Calculated properties

| Crystal | Symmetry | Theory | Lightness (L*) | CIELAB a* | CIE b* | CIELAB chroma C* |
|---|---|---|---|---|---|---|
| ZnAu₄Sc₅ | P4/mmm, #123 | DFT (r2SCAN) | 66 | 10 | 6 | 11 |
| Sc₆CuSe₅ | C2/m, #12 | DFT (r2SCAN) | 63 | 7 | 5 | 8 |